At the r2SCAN+U level, InWOF2 (P4/mmm) shows a net spin moment of 0.0 μ_B/atom.
At the r2SCAN level, K4InPu3O12 (I4/mmm) shows an in-plane (ab) electron effective mass of 23 mₑ and an electron effective mass along [001] of 16 mₑ.
At the r2SCAN level, YCu5Zn7 (Imm2) shows an Im ε_inter at ħω = 3 eV of 8.9 and an Im ε_inter at ħω = 5 eV of 6.8.
According to HSE06, Mg2AsBr (I-42d) has a theoretical smallest valence-to-conduction band separation at the same k-point of 2.42 eV, a D_calc of 2.94 g cm⁻³ and an E_hull (compound itself excluded from the hull) of 168 meV/atom.
According to r2SCAN, La4InSnN (Cmcm) has an average imaginary part of the interband relative permittivity (800–2500 nm) of 26.
At the r2SCAN+U level, FeAlRh2O6 (R3) shows a net spin moment of 0.0 μ_B/atom.
According to r2SCAN, Cs6Rb2Au2O (C2/m) has a per-atom electron population of the occupied Cs(5p) states of 6.0, a Cs 5p-band center vs. E_F (occupied states) of -10.65 eV, a per-atom electron population of the occupied Rb(4p) states of 6.0, a Rb 4p-band center vs. E_F (occupied states) of -13.86 eV, a per-atom electron population of the occupied Au(5d) states of 9.9 and an Au 5d-band center vs. E_F (occupied states) of -4.19 eV.
According to r2SCAN+rVV10, a cubic antiperovskite Ca3PN(110)/tetragonal Bi2OS2(001) stack has a W_sep of 0.77 J m-2 and a d_min (film–substrate) of 2.80 angstrom.
At the r2SCAN+rVV10 level, Y3CBr5 (P-1) shows a mean atoms-in-molecules (AIM) charge on Y of 1.80 e, a mean atoms-in-molecules (AIM) charge on C of -1.62 e and a mean atoms-in-molecules (AIM) charge on Br of -0.76 e.
At the HISS level, Hf9Co11 (I4/m) (remark: doubtful: the run may have ended in a false, metastable or unconverged electronic or spin state) shows a theoretical band gap of 0.0 eV.
According to r2SCAN+rVV10, KNp2S4 (P2/m) has a density of states at the Fermi level of 0.19 per eV per atom.
According to GW (G0W0 from r2SCAN), AlSc2Ga2N5 (R-3m) has a theoretical minimum direct band gap of 2.753 eV.
At the HSE06 level, TlLaI (P-3m1) shows a theoretical smallest valence-to-conduction band separation at the same k-point of 1.20 eV, a theoretical E_gap with SO coupling of 0.39 eV and a theoretical minimum direct band gap with spin-orbit coupling of 0.77 eV.
According to r2SCAN+rVV10, the (411) facet of P4O6 (phosphorus trioxide) (I-43m) has an E_surf of 0.1 J m-2.
At the r2SCAN level, CuBe2GaSe4 (I-42m) (temp. 600 K) shows a frequency ω at which the normalized cumulative κ_L reaches 50% of 49 cm^-1 and a frequency ω at which the normalized cumulative κ_L reaches 90% of 132 cm^-1.
At the r2SCAN+rVV10 level, CaYTe2 (R-3m) shows a ratio of absorption cross-section to particle volume for a small sphere suspended in water at wavelengths of 400 to 700 nm of 7.2 μm²/μm³ and a ratio of absorption cross-section to particle volume for a small sphere suspended in water at wavelengths of 700 to 1350 nm of 25 μm²/μm³.
According to HSE06+D3(BJ), SbSe2 (R-3m) has a mean density of states in a window of roughly ±0.2 eV centred on E_F of 0.548 states/eV per atom.
At the HSE06 level, Sr3Ta2MoO9 (P-3m1) shows a magnitude of the largest Mo magnetic moment within atomic spheres of 1.41 μ_B and a magnitude of the largest Ta magnetic moment within atomic spheres of 0.10 μ_B.
According to PET-OMAD-S (machine-learned potential), Cu3In2 (C2/m) (remark: doubtful: it relaxed to a cell whose proportions differ from the given one's by over 8%) has a softest optical mode frequency at q = 0 (negative if unstable) of 98.57 cm^-1.
According to r2SCAN, ScHfFeCu (P4mm) has an Im ε_inter at ħω = 3 eV of 12 and an Im ε_inter at ħω = 5 eV of 9.0.
At the r2SCAN+rVV10 level, Au5Sn2Sb2 (C2/m) shows a ρλ figure of merit along the worst transport axis of 28.0 ×10⁻¹⁶ Ω m².
At the r2SCAN level, AcTc2O8I (P-3m1) shows a per-atom electron population of the occupied Ac(6d) states of 1.1, a mean energy of the filled actinium 6d states measured from the valence band edge of -3.84 eV, a per-atom electron population of the occupied Ac(5f) states of 0.4, a mean energy of the filled actinium 5f states measured from the valence band edge of -3.13 eV, a per-atom electron population of the occupied Tc(4d) states of 4.2 and a mean energy of the filled technetium 4d states measured from the valence band edge of -5.90 eV.
At the PBEsol level, ScAg3As2O8 (C2/m) (+2.4% biaxial strain in the (100) plane, other dimensions held) shows an energy relative to the unstrained structure of 8.285 meV/atom and a ⟨σ_∥⟩ (tension positive) of 4.314 GPa.
According to r2SCAN+rVV10, Cs2KCu3P2 (R-3m) has a mean atoms-in-molecules (AIM) charge on Cs of 0.67 e, a mean atoms-in-molecules (AIM) charge on K of 0.82 e, a mean atoms-in-molecules (AIM) charge on Cu of 0.00 e and a mean atoms-in-molecules (AIM) charge on P of -1.08 e.
At the r2SCAN+rVV10 level, ZnAlPS (R3m) shows a BTE-calculated LTC along the a axis at 300 K using r2SCAN of 24.05 W/mK, a b-axis κ_l at T = 300 K obtained by solving the BTE with the r²SCAN functional of 24.05 W/mK, a κ_L along c at 300 K (r2SCAN-BTE) of 20.72 W/mK, a mean free path above which phonons carry half of the heat at 300 K (Boltzmann transport, r²SCAN) of 162.0 nm, a lattice contribution to the thermal conductivity at 300 K (directional average, single isotope per element, r2SCAN + BTE) of 23.85 W/mK and a four-phonon contribution to the total scattering rate of heat-carrying phonons at 300 K (BTE, r2SCAN) of 8.5 %.
At the r2SCAN level, Nd10In3Te3 (P-62m) shows a bulk modulus of 55 GPa.
According to r2SCAN+rVV10, Rb2NpI4Br2 (C2/m) has a Np atomic magnetic moment μ(Np) of 3.01 μ_B, an I atomic magnetic moment μ(I) of -0.04 μ_B and a Br atomic magnetic moment μ(Br) of -0.03 μ_B.
According to HSE06 with spin–orbit coupling, holes in Mg2GeO4 (Pnma) has a thermoelectric power (TEP) at 600 K with doping of 1e+18 per cubic centimetre of 760 μV/K, a thermoelectric power (TEP) at 600 K with doping of 1e+19 per cubic centimetre of 561 μV/K, a thermoelectric power (TEP) at 600 K with doping of 1e+20 per cubic centimetre of 364 μV/K and a thermoelectric power (TEP) at 600 K with doping of 1e+21 per cubic centimetre of 174 μV/K.
At the r2SCAN level, BiRhTe (P21/c) shows a reflectivity for light of wavelength 450 nm of 55 %, a reflectivity for light of wavelength 550 nm of 53 %, a reflectivity for light of wavelength 633 nm of 54 % and a reflectivity for light of wavelength 650 nm of 54 %.
According to r2SCAN, Ca3Ni2Rh2As4 (P-3m1) has an Im ε_inter at ħω = 0.5 eV of 32, an Im ε_inter at ħω = 0.75 eV of 40, an Im ε_inter at ħω = 1 eV of 15, an Im ε_inter at ħω = 1.25 eV of 6.1, an Im ε_inter at ħω = 1.5 eV of 8.5 and an Im ε_inter at ħω = 2 eV of 12.
According to HSE06, GeC (germanium carbide) (R3m) has a theoretical minimum direct band gap of 4.333 eV.
At the r2SCAN with spin–orbit coupling level, negative charge carriers (e⁻) in Cu3VSeS3 (R3m) (remark: The undoped crystal's own electrons and holes change the coefficient by 10 μV/K or more up to 10¹⁹ per cm³ at 900 K, and the second set's often at heavier doping and lower temperature too. Those values, of which some even have their sign reversed, hang on the gap, and on giving electrons and holes the same relaxation time. r2SCAN usually makes a gap too narrow. HSE06 gives these bands a gap of 1.88 eV) shows a thermoelectric power (TEP) at 600 K with doping of 1e+18 per cubic centimetre of -772 μV/K, a thermoelectric power (TEP) at 600 K with doping of 1e+19 per cubic centimetre of -574 μV/K, a thermoelectric power (TEP) at 600 K with doping of 1e+20 per cubic centimetre of -377 μV/K and a thermoelectric power (TEP) at 600 K with doping of 1e+21 per cubic centimetre of -188 μV/K.